Calculated properties

Calculations on Fm-3m TaC(100) on Fm-3m CaO(100), fit 2 with r²SCAN+rVV10 yield a shortest distance across of 1.97 Å and an interface dipole of 1.53 eV. With r²SCAN+rVV10, we obtain for Pnma Ir2Si(100) on P63/m Si3N4(10-10) a shortest distance across of 2.02 Å and an interface dipole of -1.46 eV. Calculations on the orthorhombic TiGe2(010)/orthorhombic Si2CN4(100) interface with r²SCAN+rVV10 yield a shortest distance across of 2.01 Å and an interface dipole of 0.05 eV. Calculations on the hexagonal NiSb(10-10)/cubic LaAlO3(110) interface with r²SCAN+rVV10 yield a shortest distance across of 2.52 Å and an interface dipole of 0.226 eV. With r²SCAN+rVV10, we obtain for the cubic Cu3VS4(110)/cubic CdSe(110) interface a shortest distance across of 2.28 Å. Calculations on Fd-3m ZrW2(111) on P42/mnm TiO2(101) with r²SCAN+rVV10 yield a shortest distance across of 2.05 Å and an interface dipole of -1.02 eV. Calculations on the cubic Ir(110)/orthorhombic GdAlO3(001) interface with r²SCAN+rVV10 yield a shortest distance across of 1.99 Å and an interface dipole of 0.13 eV. With r²SCAN+rVV10, we obtain for the trigonal SiO2(10-10)/trigonal Tm2O2S(01-11) interface a shortest distance across of 1.63 Å. Calculations on the γ′-Cu3Al(100)/trirutile ZnSb2O6(101) interface with r²SCAN+rVV10 yield a shortest distance across of 1.74 Å and an interface dipole of -1.06 eV. Calculations on P-62m TaN(11-20) on P42/mnm MnO2(100) with r²SCAN+rVV10 yield a shortest distance across of 1.94 Å. With r²SCAN+rVV10, we obtain for the cubic ZrRh3(111)/hexagonal BeO(0001)A interface a shortest distance across of 2.28 Å and an interface dipole of 1.34 eV. Calculations on I41md NbP(001) on P4/nmm ZrSiS(001) with r²SCAN+rVV10 yield a shortest distance across of 2.41 Å. Calculations on the cubic AlAs(100)/cubic GaAs(100) interface, coincidence cell 2 with r²SCAN+rVV10 yield a shortest distance across of 2.44 Å and an interface dipole of 0.0666 eV. With r²SCAN+rVV10, we obtain for the cubic MgAl2O4(100)/tetragonal AlInAs2(112) [zincblende (110)] interface, coincidence cell 4 a shortest distance across of 1.78 Å. Calculations on the orthorhombic AuSn4(010)/half-Heusler YNiSb(110) interface, coincidence cell 2 with r²SCAN+rVV10 yield a shortest distance across of 2.48 Å and an interface dipole of 0.625 eV. With r²SCAN+rVV10, we obtain for the cubic C(100)/monoclinic As2Te3(001) interface a shortest distance across of 1.85 Å. Calculations on the orthorhombic Cu3Sn(100)/orthorhombic ScAlN2(010) [wurtzite (10-10)] interface with r²SCAN+rVV10 yield a shortest distance across of 2.04 Å and an interface dipole of 2.37 eV. With r²SCAN+rVV10, we obtain for Pm-3m BaNbO3(100) on P63mc CdS(10-10) a shortest distance across of 2.40 Å and an interface dipole of -2.27 eV. Calculations on the rhombohedral GeTe(11-20)/cubic Ca3BiN(110) interface with r²SCAN+rVV10 yield a shortest distance across of 2.95 Å. Calculations on the tetragonal Ga2AsP(001) [zincblende (100)]/orthorhombic SrBi2Ta2O9(100) interface with r²SCAN+rVV10 yield a shortest distance across of 1.87 Å. With r²SCAN+rVV10, we obtain for the tetragonal YSi2(001)/rock-salt LiI(100) interface a shortest distance across of 3.41 Å and an interface dipole of 0.47 eV. With r²SCAN+rVV10, we obtain for the trigonal Ag2F(10-10)/cubic ZnSe(110) interface a shortest distance across of 1.99 Å and an interface dipole of -0.351 eV. With r²SCAN+rVV10, we obtain for the rhombohedral PdCoO2(0001)/monoclinic Nb2O5(100) interface a shortest distance across of 2.02 Å and an interface dipole of -0.28 eV. With r²SCAN+rVV10, we obtain for the cubic TiN(100)/orthorhombic Te2SO7(010) interface a shortest distance across of 1.99 Å and an interface dipole of -3.84 eV. With r²SCAN+rVV10, we obtain for the antiperovskite Ti3AlN(110)/rhombohedral AlF3(11-20) interface a shortest distance across of 1.97 Å and an interface dipole of -2.20 eV. With r²SCAN+rVV10, we obtain for the WC-type MoP(0001)/SiO2(100) [P43212] interface a shortest distance across of 1.93 Å and an interface dipole of -2.59 eV. Calculations on I-42d CaGeN2(001) on Fd-3m Si(100) with r²SCAN+rVV10 yield a shortest distance across of 1.71 Å. Calculations on the hexagonal MoC(10-10)/rhombohedral NaYS2(10-14) interface with r²SCAN+rVV10 yield a shortest distance across of 1.82 Å and an interface dipole of 1.99 eV. Calculations on the cubic TiN(100)/orthorhombic Sr2Nb2O7(010) interface with r²SCAN+rVV10 yield a shortest distance across of 1.97 Å and an interface dipole of -0.783 eV. With r²SCAN+rVV10, we obtain for the tetragonal NbAs(101)/SiC(110) [F-43m] interface a shortest distance across of 1.98 Å and an interface dipole of -0.545 eV. Calculations on the cubic AuZn(110)/cubic AlP(110) interface with r²SCAN+rVV10 yield a shortest distance across of 2.39 Å and an interface dipole of 0.16 eV. With r²SCAN+rVV10, we obtain for the tetragonal TaAs(001)/hexagonal Mg(10-10) interface, coincidence cell 3 a shortest distance across of 2.68 Å and a contact potential of 0.717 eV.